Calculated properties

DFT (LDA) predicts that SrSe₂ in Pnnm has a cell volume V of 185.4 Å³ and a number of formula units Z of 2.

DFT (r2SCAN) gives SrNi₂Ge in P6₃/mmc a unit cell volume of 152.2 Å³, a number of atoms in the cell of 8 and a volume per atom of 19.03 Å³.